SnGeS4 (space group P3m1) was studied in PBE+D3(BJ), where its volume of the unit cell equals 125.4 Å³ and its number of formula units Z equals 1. Within vdW-DF-C09, TiMoN2 (space group P-6m2) is found to have a cell volume (4 atoms) of 38.94 Å³. Within PBE, Sn2Ni4Sr (space group I4/mcm) is found to have a unit cell volume of 485.0 Å³ and a number of atoms in the cell of 28. Within HSE06, ZnCa2Sb2 (space group C2/m) is found to have a cell volume of 553.1 Å³ and a number of formula units Z of 4.